DFT results

HSE06 gives HgRu2V (Fm-3m, #225) (under 10 GPa) a lowest ω_opt(Γ) (< 0 if imaginary) of 146.6 cm-1. r²SCAN predicts that ScPtAgIn (F-43m) has a lowest ω_opt(Γ) (< 0 if imaginary) of 74.82 cm-1 and a conduction-electron mean free path at room temperature of 5.579 nm. LDA gives γ-titanium monoaluminide (P4/mmm, #123) a lowest ω_opt(Γ) (< 0 if imaginary) of 274.2 cm-1. PET-OMAD-S (machine-learned potential) predicts that ZrTi2Mg2 (I4/mmm, #139) (remark: doubtful: it relaxed to a cell whose proportions differ from the given one's by over 8%) has a lowest ω_opt(Γ) (< 0 if imaginary) of 103.2 cm-1. HSE06 gives rhombohedral bismuth iron oxide (R3c, #161) (uniaxial [0001] strain of -1.5%) a lowest ω_opt(Γ) (< 0 if imaginary) of 78.89 cm-1. r²SCAN predicts that silver orthothiophosphate (Pmn21, #31) (ε_biax = +1.5% in the (001) plane, all other strains zero) has a lowest ω_opt(Γ) (< 0 if imaginary) of 23.94 cm-1. HSE06 gives Mo2Zr5 (I4/mmm, #139) a lowest ω_opt(Γ) (< 0 if imaginary) of -42.43 cm-1. rVV10 predicts that ordered TaSe0.75S1.25 (Cm, #8) has a lowest ω_opt(Γ) (< 0 if imaginary) of 77.19 cm-1.